Computed values

Y6Ru2In intermetallic (Immm, No. 71) was studied in DFT (r2SCAN), where its E_f equals -0.40 eV atom⁻¹. the barium magnesium lanthanum oxide BaMgLa2O5 (Immm, No. 71) was studied in DFT-PBEsol, where its E_f equals -3.16 eV atom⁻¹.